Computed values

At the r2SCAN level, Ca3Al2P4 [C2/c] shows a frequency of the most intense Raman mode of 335 1/cm, an area fraction of the most intense Raman line in per cent of 26, an absolute Raman scattering efficiency of the strongest line of 500 ×10⁻⁹ per cm per sr, a Raman efficiency summed over all modes of 1900 ×10⁻⁹ per cm per sr and a Tr(ε_∞)/3 of 7.68. According to r2SCAN, Cu2BiYO2S2 [P4mm] has a frequency of the most intense Raman mode of 88 1/cm, an area fraction of the most intense Raman line in per cent of 29, an absolute Raman scattering efficiency of the strongest line of 2900 ×10⁻⁹ per cm per sr, a Raman efficiency summed over all modes of 10000 ×10⁻⁹ per cm per sr and a Tr(ε_∞)/3 of 8.40. According to r2SCAN, Lu2Ba3O6 [I4/mmm] has a frequency of the most intense Raman mode of 54 1/cm, an area fraction of the most intense Raman line in per cent of 31, an absolute Raman scattering efficiency of the strongest line of 100 ×10⁻⁹ per cm per sr, a Raman efficiency summed over all modes of 330 ×10⁻⁹ per cm per sr and a Tr(ε_∞)/3 of 3.92. At the r2SCAN level, VNa3O3S [R3c] shows a frequency of the most intense Raman mode of 847 1/cm, an area fraction of the most intense Raman line in per cent of 25, an absolute Raman scattering efficiency of the strongest line of 140 ×10⁻⁹ per cm per sr, a Raman efficiency summed over all modes of 570 ×10⁻⁹ per cm per sr and a Tr(ε_∞)/3 of 3.13. At the r2SCAN+rVV10 and r2SCAN level, BaAu2GeSe2S2 [C2] shows a frequency of the most intense Raman mode of 235 1/cm, an area fraction of the most intense Raman line in per cent of 39, an absolute Raman scattering efficiency of the strongest line of 4500 ×10⁻⁹ per cm per sr, a Raman efficiency summed over all modes of 12000 ×10⁻⁹ per cm per sr and a Tr(ε_∞)/3 of 6.79. According to r2SCAN+rVV10 and r2SCAN, defect chalcopyrite mercury gallium selenide has a frequency of the most intense Raman mode of 140 1/cm, an area fraction of the most intense Raman line in per cent of 59, an absolute Raman scattering efficiency of the strongest line of 4200 ×10⁻⁹ per cm per sr, a Raman efficiency summed over all modes of 7100 ×10⁻⁹ per cm per sr and a Tr(ε_∞)/3 of 7.60. According to r2SCAN, MgZrWO6 [P42nm] has a frequency of the most intense Raman mode of 860 1/cm, an area fraction of the most intense Raman line in per cent of 20, an absolute Raman scattering efficiency of the strongest line of 190 ×10⁻⁹ per cm per sr, a Raman efficiency summed over all modes of 930 ×10⁻⁹ per cm per sr and a Tr(ε_∞)/3 of 4.86. According to r2SCAN, GaIn3O6 [Ia-3] has a frequency of the most intense Raman mode of 509 1/cm, an area fraction of the most intense Raman line in per cent of 37, an absolute Raman scattering efficiency of the strongest line of 77 ×10⁻⁹ per cm per sr, a Raman efficiency summed over all modes of 210 ×10⁻⁹ per cm per sr and a Tr(ε_∞)/3 of 4.28. According to r2SCAN, Al4GeO8 [C2/m] has a frequency of the most intense Raman mode of 910 1/cm, an area fraction of the most intense Raman line in per cent of 23, an absolute Raman scattering efficiency of the strongest line of 13 ×10⁻⁹ per cm per sr, a Raman efficiency summed over all modes of 56 ×10⁻⁹ per cm per sr and a Tr(ε_∞)/3 of 3.03. According to r2SCAN+rVV10 and r2SCAN, half-Heusler LiMgBi [F-43m] has a frequency of the most intense Raman mode of 267 1/cm, an area fraction of the most intense Raman line in per cent of 98, an absolute Raman scattering efficiency of the strongest line of 2200 ×10⁻⁹ per cm per sr, a Raman efficiency summed over all modes of 2200 ×10⁻⁹ per cm per sr and a Tr(ε_∞)/3 of 9.75. According to r2SCAN+rVV10 and r2SCAN, CdMgTeSe [Cc] has a frequency of the most intense Raman mode of 62 1/cm, an area fraction of the most intense Raman line in per cent of 33, an absolute Raman scattering efficiency of the strongest line of 250 ×10⁻⁹ per cm per sr, a Raman efficiency summed over all modes of 750 ×10⁻⁹ per cm per sr and a Tr(ε_∞)/3 of 5.65. According to r2SCAN, CaGe4O9 [C2] has a frequency of the most intense Raman mode of 569 1/cm, an area fraction of the most intense Raman line in per cent of 36, an absolute Raman scattering efficiency of the strongest line of 110 ×10⁻⁹ per cm per sr, a Raman efficiency summed over all modes of 310 ×10⁻⁹ per cm per sr and a Tr(ε_∞)/3 of 3.27.